Computed values

Q: What does HSE06 + SOC give for negative charge carriers (e⁻) in hexagonal zinc indium sulfide in P3̄m1, No. 164?
A: The Seebeck coefficient at 300 K and a carrier concentration of 1e+18 cm⁻³ is -332 μV K⁻¹, the Seebeck coefficient at 300 K and a carrier concentration of 1e+19 cm⁻³ is -152 μV K⁻¹ and the Seebeck coefficient at 300 K and a carrier concentration of 1e+20 cm⁻³ is -28 μV K⁻¹.

Q: What does r2SCAN + SOC give for negative charge carriers (e⁻) in RuPSe in P2₁/c, No. 14 (remark: The undoped crystal's own electrons and holes change the coefficient by 10 μV/K or more up to 10¹⁹ per cm³ at 600 K and up to 10²⁰ at 900 K, and the second set's often at heavier doping and lower temperature too. Those values, of which some even have their sign reversed, hang on the gap, and on giving electrons and holes the same relaxation time. r2SCAN usually makes a gap too narrow. HSE06 gives these bands a gap of 0.81 eV)?
A: The Seebeck coefficient at 300 K and a carrier concentration of 1e+18 cm⁻³ is -554 μV K⁻¹, the Seebeck coefficient at 300 K and a carrier concentration of 1e+19 cm⁻³ is -365 μV K⁻¹, the Seebeck coefficient at 300 K and a carrier concentration of 1e+20 cm⁻³ is -178 μV K⁻¹ and the Seebeck coefficient at 300 K and a carrier concentration of 1e+21 cm⁻³ is -55 μV K⁻¹.

Q: What does r2SCAN + SOC give for negative charge carriers (e⁻) in RhNiAs in P4/nmm, No. 129 (remark: The undoped crystal's own electrons and holes change the coefficient by 10 μV/K or more up to 10²¹ per cm³ at 300 K, up to 10²¹ at 600 K and up to 10²¹ at 900 K, and the second set's often at heavier doping and lower temperature too. Those values hang on the overlap, and on giving electrons and holes the same relaxation time. r2SCAN can close a real gap. HSE06 gives these bands no gap)?
A: The Seebeck coefficient at 300 K and a carrier concentration of 1e+18 cm⁻³ is -5 μV K⁻¹, the Seebeck coefficient at 300 K and a carrier concentration of 1e+19 cm⁻³ is -5 μV K⁻¹, the Seebeck coefficient at 300 K and a carrier concentration of 1e+20 cm⁻³ is -5 μV K⁻¹ and the Seebeck coefficient at 300 K and a carrier concentration of 1e+21 cm⁻³ is -5 μV K⁻¹.

Q: What does r2SCAN + SOC give for negative charge carriers (e⁻) in Ba₄AsPO in Cmcm, No. 63 (remark: The undoped crystal's own electrons and holes change the coefficient by 10 μV/K or more up to 10¹⁸ per cm³ at 900 K, and the second set's often at heavier doping and lower temperature too. Those values hang on the gap, and on giving electrons and holes the same relaxation time. r2SCAN usually makes a gap too narrow. HSE06 gives these bands a gap of 1.19 eV)?
A: The Seebeck coefficient at 300 K and a carrier concentration of 1e+18 cm⁻³ is -353 μV K⁻¹, the Seebeck coefficient at 300 K and a carrier concentration of 1e+19 cm⁻³ is -169 μV K⁻¹ and the Seebeck coefficient at 300 K and a carrier concentration of 1e+20 cm⁻³ is -50 μV K⁻¹.